formula & symmetry & method & result \\
\hline
rhombohedral GaInS3 & R3c & DFT-PBE & cell volume V (hexagonal axes) 622.0 Å³; number of atoms in the cell 30 \\
tetragonal Al2MgGeN4 & I-42m & PBE0 & cell volume V 176.0 Å³; number of formula units Z 2 \\